According to GGA-PBEsol, trigonal copper gallium diselenide (space group P3m1, trigonal) has a unit-cell volume (4 atoms) of 90.00 Å³.
According to GGA-PBEsol, YPd2Al (space group Fm-3m) has a unit-cell volume of 279.7 Å³, a number of atoms in the cell of 16 and a volume per atom of 17.48 Å³.
At the OFR2 level, tetragonal manganese disilicide (space group P4/mmm, tetragonal) shows a unit-cell volume (3 atoms) of 38.15 Å³ and a volume per atom of 12.72 Å³.
According to GGA-PBEsol, NaGaSeTe (space group I212121) has a unit-cell volume (Z = 4) of 466.1 Å³ and a volume per atom of 29.13 Å³.